Calculated properties

TiVRu2 (P4/mmm) | r2SCAN | V local moment: 0.78 Bohr magnetons | Ru local moment: -0.10 Bohr magnetons